DFT results

BaPt (P6₃/mmc)
functional: r2SCAN+rVV10
unit cell volume (4 atoms): 119.5 Å³
volume per atom: 29.87 Å³

SrHN (I4mm)
functional: DFT (r2SCAN)
unit cell volume (Z = 2): 86.21 Å³

Cs₃Rb₂AuSbP (R3m)
functional: PET-OMAD-S (machine-learned potential)
unit cell volume (hexagonal axes, 24 atoms): 907.7 Å³

MoSSe (P63mc)
functional: PBE+D3(BJ)
unit cell volume (Z = 2): 110.5 Å³

Zr3TaC2N2 (R-3m)
functional: rev-vdW-DF2
unit cell volume (hexagonal axes): 286.7 Å³
number of formula units Z: 3

BaBAsO5 (P3121)
functional: DFT (r2SCAN)
unit cell volume: 330.5 Å³
number of formula units Z: 3

Si3As4 (P31c)
functional: DFT (PBEsol)
unit cell volume: 634.9 Å³
number of atoms in the cell: 28

RbCdSnCl5 (C2/c)
functional: r2SCAN+rVV10
unit cell volume (32 atoms): 1022 Å³

ScAu (Pm-3m)
functional: DFT (LDA)
unit cell volume (2 atoms): 36.56 Å³

Al3As2Sb (I-4m2)
functional: AM05
unit cell volume: 300.5 Å³
number of atoms in the cell: 12

TlSbF₄ (C2)
functional: SevenNet-0 (machine-learned potential)
remark: doubtful: it relaxed to a cell whose proportions differ from the given one's by over 8%
unit cell volume (12 atoms): 255.5 Å³

L12 Ag₃Au
functional: SevenNet-l3i5 (machine-learned potential)
unit cell volume: 72.19 Å³
number of atoms in the cell: 4
volume per atom: 18.05 Å³

LiCuSnTe₃ (P2₁/m)
functional: PET-OMAD-S (machine-learned potential)
unit cell volume: 311.7 Å³
number of atoms in the cell: 12

Al4PAs2Sb (R3m)
functional: PET-MAD-S 1.6 (machine-learned potential)
unit cell volume (hexagonal axes): 572.1 Å³
number of formula units Z: 3

HgTe (F-43m)
functional: DFT (PBEsol)
unit cell volume: 275.9 Å³
number of atoms in the cell: 8

AgZn₂ (I4/mcm)
functional: DFT (PBEsol)
unit cell volume: 197.6 Å³
number of atoms in the cell: 12
volume per atom: 16.47 Å³

Cu₂Au₃Sn (P1)
functional: DFT (r2SCAN)
remark: doubtful: the cells may differ in a second way, such as a distortion that only some of them made, so their differences needn't come from the stated change
unit cell volume (Z = 1): 100.0 Å³
volume per atom: 16.67 Å³

Ni₂Zr₃Ge₄ (C2/m)
functional: PET-OMat-S (machine-learned potential)
unit cell volume: 300.9 Å³
number of formula units Z: 2

ordered Y₃Sn₀.₅Si₀.₅C (Fm3̄m)
functional: DFT (PBEsol)
unit cell volume: 880.6 Å³
number of atoms in the cell: 40
volume per atom: 22.02 Å³

TiNbN2 (P4/mmm)
functional: PET-MAD-S 1.6 (machine-learned potential)
unit cell volume (4 atoms): 40.76 Å³

Ni₅Cu₂Zn (I4/mmm)
functional: DFT (r2SCAN)
unit cell volume (Z = 2): 175.2 Å³

Zr₂FeN (P2₁/m)
functional: DFT (r2SCAN)
unit cell volume (Z = 2): 121.3 Å³

rock salt TaC (Fm3̄m)
functional: DFT (LDA)
unit cell volume: 85.86 Å³
number of atoms in the cell: 8

PbTi₂SnO₆ (P4/mmm)
functional: DFT (PBEsol)
unit cell volume: 119.5 Å³
number of formula units Z: 1